{"formula": "Ag4Cr3FeO8", "sg": "R-3m", "xc": "PBE+U", "remark": "another spin order may be lower", "total spin moment [μB/formula unit]": 4.0}
{"formula": "orthorhombic Pt5V", "sg": "Cmmm", "xc": "BEEF-vdW", "remark": "other calculations of this phase find no net moment", "total spin moment [μB/formula unit]": 0.84}
{"formula": "monoclinic CrZr2HfN4", "sg": "C2", "xc": "hybrid DFT (HSE06)", "remark": "another spin order may be lower", "total spin moment [μB/formula unit]": 2.88}
{"formula": "CsCaGaTe3", "sg": "Cmcm", "xc": "HSE06+D3", "total spin moment [μB/formula unit]": 0.00}
{"formula": "monoclinic MnBr2·2H2O", "sg": "C2/m", "xc": "r2SCAN+U+rVV10", "total spin moment [μB/formula unit]": 0.00}
{"formula": "tetragonal Cu3Mn", "sg": "P4/mmm", "xc": "DFT (r2SCAN)", "total spin moment [μB/formula unit]": 0.00}
{"formula": "cubic RuCoVMg", "sg": "F-43m", "xc": "DFT (r2SCAN)", "total spin moment [μB/formula unit]": 0.00}
{"formula": "orthorhombic Zn6NbTi5", "sg": "Immm", "xc": "HSEsol", "remark": "doubtful; other calculations of this phase find no net moment", "total spin moment [μB/formula unit]": 3.99}
{"formula": "orthorhombic Mn2Cu3Sr4O4S4", "sg": "Ibam", "xc": "DFT (r2SCAN)", "total spin moment [μB/formula unit]": 0.00}
{"formula": "tetragonal RuLiSi", "sg": "P4/nmm", "xc": "DFT (r2SCAN)", "total spin moment [μB/formula unit]": 0.00}
{"formula": "orthorhombic SnAg2Te2Se", "sg": "Cmc21", "xc": "HSE06+D3", "total spin moment [μB/formula unit]": 0.00}
{"formula": "trigonal Fe2Bi2Na2O7", "sg": "P-3m1", "xc": "DFT (r2SCAN)", "total spin moment [μB/formula unit]": 0.00}
{"formula": "orthorhombic Pd2As", "sg": "Cmc21", "xc": "DFT (r2SCAN)", "total spin moment [μB/formula unit]": 0.00}
{"formula": "RbAl9Ti2O18", "sg": "P-3m1", "xc": "DFT (r2SCAN)", "total spin moment [μB/formula unit]": 0.00}
{"formula": "hexagonal MnNBr", "sg": "P-6m2", "xc": "DFT-PBE", "remark": "not the ground state", "total spin moment [μB/formula unit]": 4.00}
{"formula": "monoclinic Ni5Pt4Co2Fe2", "sg": "Cm", "xc": "DFT-PBEsol", "remark": "another spin order may be lower", "total spin moment [μB/formula unit]": 13.95}